Calculated properties

As measured, CaSe (Fm-3m) has a heat capacity of 11.5 cal/(mol K) (298.15 K) and a standard entropy of 69.9 J/(mol K) (B1, 298 K). At the PBEsol level, rock-salt CaSe shows a mean linear thermal expansivity at 300 K of 14.62 ×10⁻⁶ K⁻¹, a heat-capacity-weighted average of the mode Grüneisen parameters at 300 K of 1.466, an isobaric heat capacity at 300 K of 48.48 J/(mol K) and an entropy S at T = 298.15 K of 69.66 J/(mol K).